Calculated properties

Task: estimate the r²SCAN with HSE06 band edges result for interstitial S in PtS (P42/m).
Answer: transition level above valence band (+3/+2) 0.21 eV, transition level below conduction band (+3/+2) 1.04 eV, transition level above valence band (+2/+1) 0.22 eV, transition level below conduction band (+2/+1) 1.03 eV, transition level above valence band (+1/0) 0.85 eV and transition level below conduction band (+1/0) 0.40 eV